Computed values

Calculations on GaY3N4 (space group P3m1) with vdW-DF-cx (remark: doubtful: it relaxed to a cell whose proportions differ from the given one's by over 8%) yield a cell volume V of 128.8 Å³ and a number of formula units Z of 1.

Calculations on Al2CuAg (space group Pmm2) with MACE-MPA-0 (machine-learned potential) yield a cell volume (Z = 1) of 60.37 Å³.

Calculations on K2CoNiF6 (space group Fm-3m) with PBE+U yield a conventional cell volume of 547.2 Å³ and a number of atoms in the cell of 40.

With r2SCAN, we obtain for RuTi12Zr3Ba16O48 (space group P1) a unit cell volume (Z = 1) of 1068 Å³.

Calculations on AuNa5As2 (space group R-3m) with HSE06 yield a unit cell volume (hexagonal axes, Z = 3) of 563.9 Å³.

With HSE06, we obtain for α-TiY2O5 a unit cell volume (Z = 4) of 426.2 Å³ and a volume per atom of 13.32 Å³.

With PBE, we obtain for Zr3Ce (space group Pm-3m) a cell volume V of 97.68 Å³, a number of formula units Z of 1 and a volume per atom of 24.42 Å³.

With AM05, we obtain for Ca2Cs5As3 (space group I4/mmm) a unit cell volume (Z = 2) of 772.8 Å³.